Calculated properties

crystal	symmetry	system	theory	electron mobility at 600 K (AMSET) [cm² V⁻¹ s⁻¹]	AMSET-calculated n-type mobility at 600 K along the axis with the second-highest mobility [cm² V⁻¹ s⁻¹]	Fröhlich scattering fraction for electrons in the impurity-free crystal at 600 K [%]	electron POP scattering rate at 600 K (undoped crystal) [per ps]	AMSET-calculated mobility at 600 K for an electron concentration of 10¹⁹ cm⁻³ [cm² V⁻¹ s⁻¹]	n-type electrical conductivity from AMSET at a carrier density of 10¹⁹ cm⁻³ and T = 600 K [S/cm]
NaBiSe2	Fd-3m	temperature: 600, bands: hse06, carriers: electrons, doping: 19	AMSET without the carriers' screening of phonons (r2SCAN's bands fitted to HSE06's, with spin-orbit coupling)	8	8	95	288.4	7	12